## K2CaSn2S4 (C2/m, No. 12)
PBEsol results
unit-cell volume: 539.6 Å³
number of atoms in the cell: 18

## LaCuAuGe2 (I-4m2, No. 119)
PBEsol results
unit-cell volume: 190.0 Å³
number of atoms in the cell: 10

## LaCo2SiN (Cmcm, No. 63)
MACE-MPA-0 (machine-learned potential) results
unit-cell volume (Z = 4): 273.1 Å³
volume per atom: 13.66 Å³

## ZrGe2Si3N8 (Pm, No. 6)
MACE-MPA-0 (machine-learned potential) results
unit-cell volume (14 atoms): 172.3 Å³

## PdPt12Cu3 (P4/mmm, No. 123)
r2SCAN results
unit-cell volume (16 atoms): 233.6 Å³

## SrRhP (P-6m2, No. 187)
LAK results
unit-cell volume (Z = 1): 66.52 Å³

## Ga5AlAs6 (P3m1, No. 156)
GFN1-xTB (tight binding) results
unit-cell volume: 283.9 Å³
number of formula units Z: 1

## ZrAuAg2 (Pmm2, No. 25)
r2SCAN results
unit-cell volume: 74.54 Å³
number of formula units Z: 1

## Rh3GaC (Pm-3m, No. 221)
BLYP results
unit-cell volume: 70.30 Å³
number of atoms in the cell: 5
volume per atom: 14.06 Å³

## La3Au2Zn (P4/mmm)
HSE06 results
unit-cell volume: 162.0 Å³
number of formula units Z: 1
volume per atom: 27.00 Å³

## Cm2Ti2O5S2 (I4/mmm)
r2SCAN results
unit-cell volume: 339.0 Å³
number of atoms in the cell: 22

## LiRhIn2 (Fm-3m)
r2SCAN results
unit-cell volume: 271.3 Å³
number of atoms in the cell: 16

## KNaSO4 (P3m1, No. 156)
r2SCAN results
unit-cell volume (14 atoms): 193.2 Å³
volume per atom: 13.80 Å³

## TaMnCoAl (F-43m, No. 216)
PBEsol results
unit-cell volume: 203.0 Å³
number of atoms in the cell: 16
volume per atom: 12.68 Å³

## zinc blende ZnS
PBE results
unit-cell volume (Z = 4): 162.0 Å³

## Co3CuInBi (P3m1, No. 156)
PET-OMat-S (machine-learned potential) results
unit-cell volume: 87.93 Å³
number of atoms in the cell: 6